DFT results

Within r2SCAN+U, GaCr(HF2)F5 (#7) is found to have a net spin moment of 0.0 μ_B/atom.

Within DFT-PBE, thallium bromide (#216) is found to have a crystal density of 4.47 g cm⁻³, a decomposition energy ΔEd (compound minus competing phases) of 70 meV/atom and an E_coh per atom of 2.50 eV per atom. In the lab, TlBr (B2, Pm-3m) shows a density of 7.557 g/cm³. In the lab, TlBr (Pm-3m) shows a cohesive energy of 2.4 eV per atom.

Within DFT-PBEsol, palladium(II) selenide (#131) is found to have a bulk modulus B0 of 83 GPa.

HgBrCl (#62) was studied in r2SCAN+D4, where its net spin moment equals 0.0 μ_B/atom.

LiAgCl2 (#123) was studied in DFT-PBEsol, where its crystal density equals 4.050 g cm⁻³, its average nearest-neighbor distance equals 2.670 Å, its average bond length from Ag to its 6 closest atoms equals 2.670 Å and its average bond length from Li to its 6 closest atoms equals 2.670 Å.

Within r2SCAN+D4, LiAsTeS (#1) is found to have a net spin moment of 0.0 μ_B/atom.

Within DFT-r2SCAN, Pb2CuF6 (I4/mmm) is found to have a largest atomic magnetic moment of 0.77 μ_B, a volume magnetization μ0M of 0.10 T, a magnitude of the spin polarization at the Fermi level of 100 % and a FM stabilisation energy against the most favourable competing order of 0.0 meV per magnetic atom.

Within DFT-r2SCAN, AlB2-type hafnium diboride (#191) (under an applied pressure of 2.5 GPa) is found to have an average DOS within approximately ±0.2 eV of the Fermi level of 0.096 states/eV per atom.